compound	space group	method	remark	result
Ga$_3$AlP$_2$Sb$_2$	Cm	PET-OMAD-S (machine-learned potential)	-	conventional cell volume 388.2 Å³; number of atoms in the cell 16
GaAl$_2$N$_3$	P3m1	PBE+D3(BJ)	-	conventional cell volume (Z = 1) 65.95 Å³; volume per atom 10.99 Å³
WO$_2$Br$_2$	Cc	HSE06+D3	-	conventional cell volume 436.2 Å³; number of atoms in the cell 20
Pr$_3$CrB$_5$C$_2$	Cmcm	DFT (PBE)	-	conventional cell volume (44 atoms) 576.4 Å³
YSc$_2$AlC	P4/mmm	vdW-DF2	-	conventional cell volume (5 atoms) 104.4 Å³; volume per atom 20.87 Å³
NiBiTe	P3m1	BEEF-vdW	-	conventional cell volume (Z = 1) 75.80 Å³; volume per atom 25.27 Å³
Mg4SnSb	P4/mmm	r2SCAN meta-GGA	-	conventional cell volume (Z = 1) 157.4 Å³
SrIn$_2$S$_4$	I422	rev-vdW-DF2	-	conventional cell volume (Z = 2) 364.7 Å³
SrTeF$_6$	C2/m	r2SCAN meta-GGA	-	conventional cell volume 361.1 Å³; number of formula units Z 2
TlSbO$_3$	P6$_3$22	r²SCAN+rVV10	-	conventional cell volume (Z = 4) 344.2 Å³
BiSbIn$_2$O$_6$	Pmn2$_1$	r2SCAN meta-GGA	-	conventional cell volume (20 atoms) 272.2 Å³; volume per atom 13.61 Å³
Nb$_3$Mo$_2$Cu$_2$	R3m	DFT (PBEsol)	-	conventional cell volume (hexagonal axes, Z = 3) 326.9 Å³
Li6MgBr6Cl2	Imm2	r2SCAN meta-GGA	-	conventional cell volume 634.2 Å³; number of atoms in the cell 30
Na$_2$MnGe$_2$Se$_6$	I4/mcm	HSE06+D3	D3 may have made this false	conventional cell volume 1075 Å³; number of atoms in the cell 44; volume per atom 24.43 Å³
PtSi	Pm$\bar{3}$m	LAK	-	conventional cell volume (2 atoms) 29.10 Å³; volume per atom 14.55 Å³
CrAu4	I4/m	DFT (PBE)	-	conventional cell volume 176.1 Å³; number of formula units Z 2
CsKZn2P2	P-3m1	DFT (PBEsol)	-	conventional cell volume 153.4 Å³; number of formula units Z 1
Co$_4$Pd	R$\bar{3}$m	MEAM (force field)	-	conventional cell volume (hexagonal axes, Z = 3) 179.2 Å³
LaIr2	Fd-3m	DFT-LDA	-	conventional cell volume 437.8 Å³; number of atoms in the cell 24
CsGaH$_2$	P2$_1$/m	HSE06 hybrid DFT	-	conventional cell volume (Z = 2) 183.8 Å³
FeNi$_6$	I4/mmm	MACE-MPA-0 (machine-learned potential)	-	conventional cell volume 155.1 Å³; number of atoms in the cell 14; volume per atom 11.08 Å³
In$_2$BiTe	R$\bar{3}$m	PET-OMat-S (machine-learned potential)	-	conventional cell volume (hexagonal axes, Z = 3) 375.9 Å³; volume per atom 31.33 Å³
Co5CuAl4	P4/mmm	PET-OMat-S (machine-learned potential)	-	conventional cell volume (10 atoms) 115.2 Å³; volume per atom 11.52 Å³
SrPtSi	P2$_1$3	PET-MAD-S 1.6 (machine-learned potential)	-	conventional cell volume (12 atoms) 276.6 Å³
Sc$_4$Sb$_2$GeP	P$\bar{3}$m1	DFT (PBEsol)	-	conventional cell volume (Z = 1) 173.3 Å³
Lu5Re2C7	Cmmm	r2SCAN meta-GGA	-	conventional cell volume 371.8 Å³; number of atoms in the cell 28
SnGeTe2	R3m	r²SCAN+rVV10	-	conventional cell volume (hexagonal axes, 12 atoms) 354.5 Å³; volume per atom 29.54 Å³
MoCuNi$_2$	I$\bar{4}$m2	r²SCAN+rVV10	-	conventional cell volume (8 atoms) 94.40 Å³; volume per atom 11.80 Å³
Sr$_2$CaPd$_4$Sb$_3$	P$\bar{4}$m2	r2SCAN meta-GGA	-	conventional cell volume 239.3 Å³; number of atoms in the cell 10; volume per atom 23.93 Å³
Hf3CN	R32	DFT (PBEsol)	-	conventional cell volume (hexagonal axes) 418.0 Å³; number of atoms in the cell 30
GaAl$_3$SbPAs$_2$	Amm2	DFT (PBEsol)	-	conventional cell volume (16 atoms) 377.6 Å³
PbHgF$_4$	I4$_1$/amd	r2SCAN meta-GGA	-	conventional cell volume 375.1 Å³; number of formula units Z 4; volume per atom 15.63 Å³